Formula, Symmetry, Case, Method, Remark, WF [eV]
(110)-oriented Pt2ScY surface, Fm-3m, 9.5 Å film, HSEsol, -, 3.3
(015)-oriented Fe4Tc surface, Fmmm, -, r2SCAN, -, 4.0
(110)-oriented Ca2GaPd2 surface, C2/c, terminated by Ca over Pd, r2SCAN, -, 2.5
(10-10)-oriented Co2Ga3Ni surface, P-3m1, 3.5 Å film, r2SCAN, doubtful, 4.4
TiNiCuIn, F-43m, "(100) surface, ending in half a plane of NiCu over TiIn", r2SCAN, -, 4.3
NbSbSe4, C2/m, "nanosheet, 1 layer", r2SCAN+D3(BJ), -, 5.4
Ca3GaIn2Mg3, -, "(10-10) surface slab, about 14 Å thick (on the ordered crystal's own axes), with Sr for the outermost Ca", r2SCAN, -, 2.9
(011)-oriented Ag3MgZn4 surface, Immm, terminated by Zn over Ag, r2SCAN, -, 4.0